DFT results

r²SCAN with HSE06 band edges gives a vacancy on the C sublattice in 24R-silicon carbide (lattice site 3a (0 0 0.24), growth environment most favourable for its incorporation) an E$_{form}$ at the VBM (q = +2) of 0.81 eV, an E$_{form}$ at the VBM (q = +1) of 2.30 eV, an E$_{form}$ at the VBM (q = 0) of 4.10 eV, an E$_{form}$ at the VBM (q = -1) of 7.00 eV and an E$_{form}$ at the VBM (q = -2) of 10.06 eV. r2SCAN predicts that CsAgP2O6 in P21/c has an average Bader charge of Cs of 0.91 e, an average Bader charge of Ag of 0.74 e, an average Bader charge of P of 3.85 e and an average Bader charge of O of -1.56 e. r²SCAN+U predicts that FeNiO$_{3}$ in R3, #146 has a shortest Fe–O distance of 1.84 Å and a shortest Ni–O distance of 1.98 Å. r²SCAN with spin–orbit coupling gives Ge$_{3}$La$_{6}$S$_{14}$ in P3, #143 a thermopower S (undoped, a direction, 900 K) of -423 μV/K and a Seebeck tensor component S$_{cc}$ at 900 K without doping of -368 μV/K. r2SCAN gives chalcopyrite ZnSnP2 in I-42d (at 300 K) a median free path ℓ of the phonons that carry heat of 420 nm, a median velocity of the phonons responsible for heat conduction of 2.7 km/s and a median phonon scattering time for heat-carrying modes of 150 ps. r²SCAN shifted to the HSE06 gap gives Ca6Rh5O15 in R32 a n$_{⊥c}$ (λ = 589 nm) of 2.07 and an index of refraction for c-polarized light (589 nm) of 1.31. r2SCAN predicts that CuIn$_{6}$Sr in P4/mmm, #123 has a color coordinate L* of 84, a color coordinate a* of 2, a CIE b* of -3 and a CIELAB chroma C* of 4. r2SCAN predicts that ordered Rb$_{0.25}$K$_{0.75}$Si$_{2}$ in P6/mmm, #191 has a net spin moment of 0.00 μB per atom. r²SCAN with spin–orbit coupling gives electron transport in Ca$_{4}$O$_{6}$Pt in R$\bar{3}$c, #167 a Seebeck coefficient (1e+18 cm⁻³ doping, 300 K) of -715 μV/K, a Seebeck coefficient (1e+19 cm⁻³ doping, 300 K) of -517 μV/K, a Seebeck coefficient (1e+20 cm⁻³ doping, 300 K) of -325 μV/K and a Seebeck coefficient (1e+21 cm⁻³ doping, 300 K) of -153 μV/K. r2SCAN predicts that SrYMgIn in P4mm has a net spin moment of 0.04 μB per atom. r2SCAN gives CaF$_{6}$W in Fm$\bar{3}$m, #225 (remark: doubtful: the average over energy may be far from the value at the Fermi level itself, and can even change the other way) a N(E) within ~0.2 eV of E$_{F}$ of 1.869 states/eV per atom. r²SCAN with spin–orbit coupling gives antiperovskite CuNNi$_{3}$ a spin-only saturation magnetization μ₀M_s of 0.26 T. r²SCAN+rVV10 gives CsAg2P2Se6 in P-1 a main component V$_{zz}$ of the EFG tensor at Cs of -4.79 ×10²¹ V/m², a (V$_{xx}$ − V$_{yy}$)/V$_{zz}$ at the Cs site of 0.94, an absolute value of eQV_zz/h at the cesium nucleus of 0.397 MHz, a highest Cs NQR frequency of 0.077 MHz, a main component V$_{zz}$ of the EFG tensor at Ag of 6.39 ×10²¹ V/m² and a (V$_{xx}$ − V$_{yy}$)/V$_{zz}$ at the Ag site of 0.98. r²SCAN+U predicts that Ba$_{3}$O$_{9}$ScU$_{2}$ in Cm, #8 has a magnetisation μ$_{0M}$ of 0.14 T. r²SCAN+U predicts that Mn2(HPO3)F2 in Pnma, No. 62 (remark: without LO-TO splitting) has a maximum zone-center phonon frequency (no LO-TO splitting) of 2546 cm-1. rev-vdW-DF2 gives Cl$_{6}$NaRe in R$\bar{3}$, #148 a N(E) within ~0.2 eV of E$_{F}$ of 0.640 states/eV per atom, a spin polarization ratio near the Fermi energy of 99.99 % and a max. atomic spin moment m$_{s}$ of 1.527 Bohr magnetons.